According to r2SCAN+rVV10 with HSE06 band edges, the HfO$_2$(001) (Pbca)/CaTe(100) heterojunction has a VBM of the film relative to the substrate of -3.74 eV and a CBM of the film relative to the substrate of 0.243 eV.

At the r2SCAN + spin-orbit coupling level, Au2HfTe3 [C2/m] (remark: The undoped crystal's own electrons and holes change the coefficient by 10 μV/K or more up to 10¹⁹ per cm³ at 600 K and up to 10²⁰ at 900 K, and the second set's often at heavier doping and lower temperature too. Those values, of which some even have their sign reversed, hang on the gap, and on giving electrons and holes the same relaxation time. r2SCAN usually makes a gap too narrow. HSE06 gives these bands a gap of 0.71 eV) shows an intrinsic thermopower along the third most conductive direction at 300 K of -458 uV/K, an intrinsic thermopower along the third most conductive direction at 600 K of -218 uV/K and an intrinsic thermopower along the third most conductive direction at 900 K of -148 uV/K.

At the r²SCAN level, BeB$_2$C$_2$ [Pmc2$_1$] shows an incompressibility of 185 GPa.

According to r2SCAN + spin-orbit coupling, Ag2CdSnS4 [I-42m] (remark: The undoped crystal's own electrons and holes change the coefficient by 10 μV/K or more up to 10¹⁸ per cm³ at 600 K and up to 10¹⁹ at 900 K, and the second set's often at heavier doping and lower temperature too. Those values, of which some even have their sign reversed, hang on the gap, and on giving electrons and holes the same relaxation time. r2SCAN usually makes a gap too narrow. HSE06 gives these bands a gap of 1.31 eV) has a ratio of electrical conductivity to relaxation time at 600 K without doping of 0.010 ×10¹⁸ per Ω m s and a ratio of electrical conductivity to relaxation time at 900 K without doping of 0.15 ×10¹⁸ per Ω m s.

According to r2SCAN+U shifted to the HSE06 gap, Ba2CuMn(P2O7)2 [P1] has a calculated absorption onset energy minus bandgap of 0.02 eV, a photon energy hν at the 10 per micron onset of direct absorption of 4.03 eV, an optical absorption coefficient for vertical transitions at a wavelength of 589 nm of 0.00 per μm and an ideal solar cell efficiency for a 0.5 μm thick absorber with direct absorption only of 1.6 %.

At the r²SCAN level, Y2(CO3)3 [I213] shows an average phonon frequency of the Y atoms of 179 cm-1, an average phonon frequency of the C atoms of 1032 cm-1 and an average phonon frequency of the O atoms of 515 cm-1.

At the SOGGA level, MgZn$_2$S$_2$Se [Imm2] shows a formation energy from the elements of -0.88 eV/atom.

At the PET-MAD-S 1.6 (machine-learned potential) level, Pd$_5$GeSi$_4$ [P4/mmm] shows a c$_{11}$ of 159.2 GPa, a c$_{12}$ of 117.5 GPa, a c$_{13}$ of 119.5 GPa, a c$_{33}$ of 172.6 GPa and a c$_{44}$ of -3.46 GPa.

At the r2SCAN+rVV10 level, Y$_2$GeTe [R$\bar{3}$m] shows an incompressibility of 66 GPa.

According to PET-OMat-S (machine-learned potential), CsCoS$_2$ (cesium cobalt sulfide) [Immm] (remark: doubtful: it relaxed to a cell whose proportions differ from the given one's by over 8%) has an average volume per atom of 28.8 Å³/atom.

According to r2SCAN shifted to the HSE06 gap, Li$_4$TiSe$_4$ (lithium titanium selenide) [I$\bar{4}$2m] has an ordinary refractive index at 589 nm of 2.33 and an index of refraction for c-polarized light (589 nm) of 2.34.

According to HSE06 + spin-orbit coupling, holes in In4As3P [P-43m] has a thermoelectric power at 600 K and a carrier density of 1e+18 cm⁻³ of 549 uV/K, a thermoelectric power at 600 K and a carrier density of 1e+19 cm⁻³ of 360 uV/K, a thermoelectric power at 600 K and a carrier density of 1e+20 cm⁻³ of 184 uV/K and a thermoelectric power at 600 K and a carrier density of 1e+21 cm⁻³ of 75 uV/K.